| Formula | Symmetry | Functional | Result |
|---|---|---|---|
| LuScBiTe | P1 | DFT-r2SCAN | cell volume V (12 atoms) 330.6 Å³ |
| In5GaP4As2 | Cm | MACE-MPA-0 (machine-learned potential) | cell volume V 638.8 Å³; number of formula units Z 2; volume per atom 26.62 Å³ |
| H$_4$NBr | P-43m | DFT-PBEsol | cell volume V (Z = 1) 62.06 Å³ |
| GeSiS3O | P1 | DFT-PBEsol | cell volume V 125.9 Å³; number of atoms in the cell 6 |
| CuPbSb | P2$_1$3 | DFT-r2SCAN | cell volume V 286.9 Å³; number of formula units Z 4 |
| Ge3As4 | P63/m | DFT-r2SCAN | cell volume V 377.4 Å³; number of atoms in the cell 14; volume per atom 26.96 Å³ |
| Cu$_3$Zn | P4/mmm | PET-OMAD-S (machine-learned potential) | cell volume V 47.23 Å³; number of formula units Z 1; volume per atom 11.81 Å³ |
| Fe$_2$Ni$_3$ | C2/m | MACE-MPA-0 (machine-learned potential) | cell volume V (Z = 2) 113.4 Å³ |
| MoFe$_2$Ge | Ama2 | DFT-PBEsol | cell volume V (16 atoms) 203.7 Å³ |
| B11 AgTi | P4/nmm | DFT-PBEsol | cell volume V 66.42 Å³; number of atoms in the cell 4 |
| Sr$_2$RuRh$_3$Si$_4$ | P-4m2 | DFT-r2SCAN | cell volume V 180.8 Å³; number of formula units Z 1 |
| Sn$_2$SbO$_6$ | P4$_2$/mnm | DFT-r2SCAN | cell volume V 226.6 Å³; number of formula units Z 2; volume per atom 12.59 Å³ |